DFT results

Task: estimate the PBEsol+DMFT result for CoAgInBi (Pmn21) (-1.5% uniaxial strain along [100]).
Answer: electronic specific heat coefficient 8.828 mJ/(mol K²)

Q: What does r2SCAN give for Co1 Hf2 P1 (P2_1/m)?
A: The E_hull is 22 meV atom⁻¹, the atomization energy per atom is 6.13 eV per atom, the DOS at the Fermi level is 0.60 per eV per atom, the band value of the electronic specific heat coefficient is 5.64 mJ/(mol K²), the volumetric mass density is 11.57 g cm⁻³ and the energy of formation including the spin-orbit interaction is -0.928 eV per atom.

Q: What does r2SCAN give for Al2 In3 Zr3 (P-62m)?
A: The E_hull is 94 meV atom⁻¹, the atomization energy per atom is 4.33 eV per atom, the DOS at the Fermi level is 0.46 per eV per atom, the band value of the electronic specific heat coefficient is 8.72 mJ/(mol K²) and the volumetric mass density is 6.65 g cm⁻³.

Task: estimate the r2SCAN result for Hf1 Mn1 Na1 S3 (P2_1/m).
Answer: E_hull 84 meV atom⁻¹, atomization energy per atom 4.69 eV per atom, DOS at the Fermi level 0.18 per eV per atom, band value of the electronic specific heat coefficient 2.46 mJ/(mol K²), volumetric mass density 4.70 g cm⁻³ and energy of formation including the spin-orbit interaction -1.429 eV per atom

Task: estimate the PBEsol+DMFT result for the (100) facet of C4 Fe1 Sc3 (Immm) (5.0 Å thick film).
Answer: electronic specific heat coefficient 50.640 mJ/(mol K²)

Task: estimate the PBEsol+DMFT result for NaNiTl2F6 (I4/mmm).
Answer: electronic specific heat coefficient 7.33 mJ/(mol K²)

Q: What does PBEsol+DMFT give for S6 Se4 Ti4 V1 (P3m1) (in the unit cell of VSn4S6Se4)?
A: The electronic specific heat coefficient is 87.87 mJ/(mol K²).

Q: What does PBEsol+DMFT give for the (100) facet of Ca1 Ni1 P2 Pd1 (I-4m2) (4.0 Å thick film)?
A: The electronic specific heat coefficient is 4.230 mJ/(mol K²).

Q: What does r2SCAN give for Ca1 Co4 La1 (R3m)?
A: The E_hull is 172 meV atom⁻¹, the atomization energy per atom is 4.01 eV per atom, the DOS at the Fermi level is 0.32 per eV per atom, the band value of the electronic specific heat coefficient is 4.50 mJ/(mol K²) and the volumetric mass density is 6.95 g cm⁻³.

Q: What does PBEsol+DMFT give for N4 Ti3 V2 (C2/m)?
A: The electronic specific heat coefficient is 5.886 mJ/(mol K²).

Task: estimate the r2SCAN result for Cu1 Ge1 P3 Si1 (Cm).
Answer: E_hull 7 meV atom⁻¹, atomization energy per atom 3.97 eV per atom, DOS at the Fermi level 0.04 per eV per atom, band value of the electronic specific heat coefficient 0.54 mJ/(mol K²) and volumetric mass density 3.85 g cm⁻³

Task: estimate the r2SCAN result for Gd2Be2GeO7 (P-421m).
Answer: phonon entropy Sph(50 K) 12 J/(mol K), phonon entropy Sph(100 K) 47 J/(mol K), phonon entropy Sph(200 K) 127 J/(mol K), phonon entropy Sph(298 K) 200 J/(mol K), phonon entropy Sph(600 K) 368 J/(mol K) and phonon entropy Sph(1000 K) 510 J/(mol K)

Q: What does PBEsol+DMFT give for Co1 Ir4 Pd3 Sr8 (R3m)?
A: The electronic specific heat coefficient is 158.75 mJ/(mol K²).

Q: What does PBEsol+DMFT give for Ir1 Pt1 Rh2 (R-3m)?
A: The electronic specific heat coefficient is 13.480 mJ/(mol K²).

Task: estimate the r2SCAN result for Cu4 Pd2 Pt1 (Immm).
Answer: E_hull 106 meV atom⁻¹, atomization energy per atom 4.24 eV per atom, DOS at the Fermi level 0.36 per eV per atom, band value of the electronic specific heat coefficient 6.02 mJ/(mol K²), volumetric mass density 11.62 g cm⁻³ and energy of formation including the spin-orbit interaction -0.032 eV per atom

Q: What does r2SCAN give for Ag1 Au2 O4 (I4_1/a)?
A: The phonon entropy Sph(50 K) is 16.8 J/(mol K), the phonon entropy Sph(100 K) is 51.1 J/(mol K), the phonon entropy Sph(200 K) is 112.0 J/(mol K), the phonon entropy Sph(298 K) is 162.4 J/(mol K), the phonon entropy Sph(600 K) is 268.8 J/(mol K) and the phonon entropy Sph(1000 K) is 354.2 J/(mol K).